Simulation summary

compound & symmetry & functional & result \\
\hline
Ca3Pt7Al2 & R-3m & r²SCAN & Fermi-level DOS projected onto Ca 3d orbitals (per eV per Ca atom) 0.22; Fermi-level DOS projected onto Pt 5d orbitals (per eV per Pt atom) 0.26; Fermi-level DOS projected onto Al 3p orbitals (per eV per Al atom) 0.42 \\
tetragonal Zn$_{4}$TiSc$_{3}$ & P4/mmm & r²SCAN & Fermi-level DOS projected onto Sc 3d orbitals (per eV per Sc atom) 1.04; Fermi-level DOS projected onto Ti 3d orbitals (per eV per Ti atom) 0.67; Fermi-level DOS projected onto Zn 3d orbitals (per eV per Zn atom) 0.015 \\
orthorhombic Al$_{4}$Ni$_{2}$HfY & Amm2 & r²SCAN & Fermi-level DOS projected onto Y 4d orbitals (per eV per Y atom) 0.32; Fermi-level DOS projected onto Hf 5d orbitals (per eV per Hf atom) 0.65; Fermi-level DOS projected onto Ni 3d orbitals (per eV per Ni atom) 0.20; Fermi-level DOS projected onto Al 3p orbitals (per eV per Al atom) 0.13 \\
monoclinic InAu$_{3}$Ge & P2$_{1}$/m & r²SCAN & Fermi-level DOS projected onto Au 5d orbitals (per eV per Au atom) 0.10; Fermi-level DOS projected onto In 5s orbitals (per eV per In atom) 0.14; Fermi-level DOS projected onto In 5p orbitals (per eV per In atom) 0.40; Fermi-level DOS projected onto Ge 4s orbitals (per eV per Ge atom) 0.079; Fermi-level DOS projected onto Ge 4p orbitals (per eV per Ge atom) 0.49 \\
tetragonal In$_{2}$LaSr & P4/mmm & r²SCAN & Fermi-level DOS projected onto Sr 4d orbitals (per eV per Sr atom) 0.36; Fermi-level DOS projected onto La 5d orbitals (per eV per La atom) 0.95; Fermi-level DOS projected onto La 4f orbitals (per eV per La atom) 0.094; Fermi-level DOS projected onto In 5s orbitals (per eV per In atom) 0.028; Fermi-level DOS projected onto In 5p orbitals (per eV per In atom) 0.43 \\
tetragonal Cu$_{2}$Pt$_{9}$Ni & P4/mmm & r²SCAN & Fermi-level DOS projected onto Ni 3d orbitals (per eV per Ni atom) 1.27; Fermi-level DOS projected onto Pt 5d orbitals (per eV per Pt atom) 0.77; Fermi-level DOS projected onto Cu 3d orbitals (per eV per Cu atom) 0.22 \\
orthorhombic Pt$_{3}$RhMg & Cmcm & r²SCAN & Fermi-level DOS projected onto Rh 4d orbitals (per eV per Rh atom) 1.26; Fermi-level DOS projected onto Pt 5d orbitals (per eV per Pt atom) 0.66 \\
orthorhombic Ru$_{5}$FeHf$_{6}$ & Immm & r²SCAN & Fermi-level DOS projected onto Hf 5d orbitals (per eV per Hf atom) 0.17; Fermi-level DOS projected onto Fe 3d orbitals (per eV per Fe atom) 0.33; Fermi-level DOS projected onto Ru 4d orbitals (per eV per Ru atom) 0.12 \\
tetragonal Ni$_{9}$CrHf$_{2}$ & P4/mmm & r²SCAN & Fermi-level DOS projected onto Hf 5d orbitals (per eV per Hf atom) 0.18; Fermi-level DOS projected onto Cr 3d orbitals (per eV per Cr atom) 2.70; Fermi-level DOS projected onto Ni 3d orbitals (per eV per Ni atom) 0.43 \\
orthorhombic Mn$_{2}$SiB$_{2}$ & Cmmm & r²SCAN & Fermi-level DOS projected onto Mn 3d orbitals (per eV per Mn atom) 0.32; Fermi-level DOS projected onto Si 3p orbitals (per eV per Si atom) 0.066; Fermi-level DOS projected onto B 2p orbitals (per eV per B atom) 0.045 \\
Y3Ir2Ga9 & Immm & r²SCAN & Fermi-level DOS projected onto Y 4d orbitals (per eV per Y atom) 0.34; Fermi-level DOS projected onto Ir 5d orbitals (per eV per Ir atom) 0.47; Fermi-level DOS projected onto Ga 4s orbitals (per eV per Ga atom) 0.016; Fermi-level DOS projected onto Ga 4p orbitals (per eV per Ga atom) 0.13 \\
monoclinic Cu$_{4}$Ca$_{3}$Si$_{2}$ & C2/m & r²SCAN & Fermi-level DOS projected onto Ca 3d orbitals (per eV per Ca atom) 0.29; Fermi-level DOS projected onto Cu 3d orbitals (per eV per Cu atom) 0.093; Fermi-level DOS projected onto Si 3p orbitals (per eV per Si atom) 0.47 \\
tetragonal Sn$_{3}$Sr$_{5}$F & I4/mcm & r²SCAN & Fermi-level DOS projected onto Sr 4d orbitals (per eV per Sr atom) 0.29; Fermi-level DOS projected onto Sn 5s orbitals (per eV per Sn atom) 0.002; Fermi-level DOS projected onto Sn 5p orbitals (per eV per Sn atom) 0.76; Fermi-level DOS projected onto F 2p orbitals (per eV per F atom) 0.007 \\
triclinic Pt$_{5}$IrRh$_{4}$ & P$\bar{1}$ & r²SCAN & Fermi-level DOS projected onto Rh 4d orbitals (per eV per Rh atom) 1.75; Fermi-level DOS projected onto Ir 5d orbitals (per eV per Ir atom) 1.46; Fermi-level DOS projected onto Pt 5d orbitals (per eV per Pt atom) 1.18 \\
cubic PtMn$_{4}$Nb & F$\bar{4}$3m & r²SCAN & Fermi-level DOS projected onto Nb 4d orbitals (per eV per Nb atom) 1.02; Fermi-level DOS projected onto Mn 3d orbitals (per eV per Mn atom) 0.74; Fermi-level DOS projected onto Pt 5d orbitals (per eV per Pt atom) 0.46 \\
tetragonal Y$_{5}$Ge$_{2}$B$_{8}$ & P4/mbm & r²SCAN & Fermi-level DOS projected onto Y 4d orbitals (per eV per Y atom) 0.50; Fermi-level DOS projected onto Ge 4s orbitals (per eV per Ge atom) 0.003; Fermi-level DOS projected onto Ge 4p orbitals (per eV per Ge atom) 0.17; Fermi-level DOS projected onto B 2p orbitals (per eV per B atom) 0.16 \\
tetragonal ZnNaSb & P4/nmm & r²SCAN & Fermi-level DOS projected onto Zn 3d orbitals (per eV per Zn atom) 0.005; Fermi-level DOS projected onto Sb 5s orbitals (per eV per Sb atom) 0.00; Fermi-level DOS projected onto Sb 5p orbitals (per eV per Sb atom) 0.17 \\
monoclinic NbMnMg$_{2}$N$_{4}$ & P2/m & r²SCAN & Fermi-level DOS projected onto Mn 3d orbitals (per eV per Mn atom) 0.47; Fermi-level DOS projected onto Nb 4d orbitals (per eV per Nb atom) 0.43; Fermi-level DOS projected onto N 2p orbitals (per eV per N atom) 0.12 \\
trigonal Ir$_{3}$Zr$_{2}$Sc & P$\bar{3}$m1 & r²SCAN & Fermi-level DOS projected onto Sc 3d orbitals (per eV per Sc atom) 0.40; Fermi-level DOS projected onto Zr 4d orbitals (per eV per Zr atom) 0.63; Fermi-level DOS projected onto Ir 5d orbitals (per eV per Ir atom) 0.84 \\
orthorhombic AlIrLa & Pnma & r²SCAN & Fermi-level DOS projected onto La 5d orbitals (per eV per La atom) 0.72; Fermi-level DOS projected onto La 4f orbitals (per eV per La atom) 0.080; Fermi-level DOS projected onto Ir 5d orbitals (per eV per Ir atom) 0.33; Fermi-level DOS projected onto Al 3p orbitals (per eV per Al atom) 0.48 \\
tetragonal AlGa$_{2}$In & P4/mmm & r²SCAN & Fermi-level DOS projected onto In 5s orbitals (per eV per In atom) 0.14; Fermi-level DOS projected onto In 5p orbitals (per eV per In atom) 0.28; Fermi-level DOS projected onto Ga 4s orbitals (per eV per Ga atom) 0.12; Fermi-level DOS projected onto Ga 4p orbitals (per eV per Ga atom) 0.30; Fermi-level DOS projected onto Al 3p orbitals (per eV per Al atom) 0.22 \\
orthorhombic Sn$_{2}$Ga$_{2}$Ba$_{3}$ & Immm & r²SCAN & Fermi-level DOS projected onto Ba 5d orbitals (per eV per Ba atom) 0.44; Fermi-level DOS projected onto Ga 4s orbitals (per eV per Ga atom) 0.037; Fermi-level DOS projected onto Ga 4p orbitals (per eV per Ga atom) 0.21; Fermi-level DOS projected onto Sn 5s orbitals (per eV per Sn atom) 0.005; Fermi-level DOS projected onto Sn 5p orbitals (per eV per Sn atom) 0.14 \\
tetragonal Zn$_{4}$Au$_{3}$MgSr$_{2}$ & P$\bar{4}$m2 & r²SCAN & Fermi-level DOS projected onto Sr 4d orbitals (per eV per Sr atom) 0.88; Fermi-level DOS projected onto Au 5d orbitals (per eV per Au atom) 0.065; Fermi-level DOS projected onto Zn 3d orbitals (per eV per Zn atom) 0.006 \\
orthorhombic CoY$_{2}$Ge$_{4}$ & Amm2 & r²SCAN & Fermi-level DOS projected onto Y 4d orbitals (per eV per Y atom) 0.42; Fermi-level DOS projected onto Co 3d orbitals (per eV per Co atom) 0.98; Fermi-level DOS projected onto Ge 4s orbitals (per eV per Ge atom) 0.040; Fermi-level DOS projected onto Ge 4p orbitals (per eV per Ge atom) 0.25 \\
Y3Ru2Rh & P4/mmm & r²SCAN & Fermi-level DOS projected onto Y 4d orbitals (per eV per Y atom) 0.35; Fermi-level DOS projected onto Ru 4d orbitals (per eV per Ru atom) 0.47; Fermi-level DOS projected onto Rh 4d orbitals (per eV per Rh atom) 0.34 \\
orthorhombic Ag$_{3}$CaBa & Cmcm & r²SCAN & Fermi-level DOS projected onto Ba 5d orbitals (per eV per Ba atom) 0.65; Fermi-level DOS projected onto Ca 3d orbitals (per eV per Ca atom) 0.47; Fermi-level DOS projected onto Ag 4d orbitals (per eV per Ag atom) 0.026 \\
LaNiPN & P4/nmm & r²SCAN & Fermi-level DOS projected onto La 5d orbitals (per eV per La atom) 0.31; Fermi-level DOS projected onto La 4f orbitals (per eV per La atom) 0.094; Fermi-level DOS projected onto Ni 3d orbitals (per eV per Ni atom) 0.52; Fermi-level DOS projected onto P 3p orbitals (per eV per P atom) 0.23; Fermi-level DOS projected onto N 2p orbitals (per eV per N atom) 0.11 \\
tetragonal Rh$_{9}$NiCr$_{2}$ & P4/mmm & r²SCAN & Fermi-level DOS projected onto Cr 3d orbitals (per eV per Cr atom) 0.73; Fermi-level DOS projected onto Ni 3d orbitals (per eV per Ni atom) 0.87; Fermi-level DOS projected onto Rh 4d orbitals (per eV per Rh atom) 0.85 \\
tetragonal Sc$_{5}$P$_{4}$O & I4 & r²SCAN & Fermi-level DOS projected onto Sc 3d orbitals (per eV per Sc atom) 0.32; Fermi-level DOS projected onto P 3p orbitals (per eV per P atom) 0.059; Fermi-level DOS projected onto O 2p orbitals (per eV per O atom) 0.031 \\
Y2Ni2In & Cmmm & r²SCAN & Fermi-level DOS projected onto Y 4d orbitals (per eV per Y atom) 0.48; Fermi-level DOS projected onto Ni 3d orbitals (per eV per Ni atom) 0.41; Fermi-level DOS projected onto In 5s orbitals (per eV per In atom) 0.041; Fermi-level DOS projected onto In 5p orbitals (per eV per In atom) 0.44 \\
orthorhombic CuLa$_{2}$BaS$_{4}$ & Cmcm & r²SCAN+rVV10 & Fermi-level DOS projected onto Ba 5d orbitals (per eV per Ba atom) 0.13; Fermi-level DOS projected onto La 5d orbitals (per eV per La atom) 0.64; Fermi-level DOS projected onto La 4f orbitals (per eV per La atom) 0.086; Fermi-level DOS projected onto Cu 3d orbitals (per eV per Cu atom) 0.055; Fermi-level DOS projected onto S 3p orbitals (per eV per S atom) 0.045 \\
orthorhombic OsNbB & Pbam & r²SCAN & Fermi-level DOS projected onto Nb 4d orbitals (per eV per Nb atom) 0.51; Fermi-level DOS projected onto Os 5d orbitals (per eV per Os atom) 0.37; Fermi-level DOS projected onto B 2p orbitals (per eV per B atom) 0.081 \\